Simulation summary

Cu3AgBr4 [P-43m] was studied in DFT-PBEsol, where its volume of the unit cell (Z = 1) equals 187.5 Å³.
Within DFT-r2SCAN, Cd$_3$Pb$_3$S$_2$Se$_4$ [#156] is found to have a volume of the unit cell of 388.2 Å³ and a number of atoms in the cell of 12.
Within DFT-PBEsol, Ta$_2$W$_3$CN$_4$ [#156] is found to have a volume of the unit cell of 103.2 Å³ and a number of formula units Z of 1.
Cs$_2$SnOS$_2$ [#12] was studied in r2SCAN+rVV10, where its volume of the unit cell equals 785.8 Å³ and its number of atoms in the cell equals 24.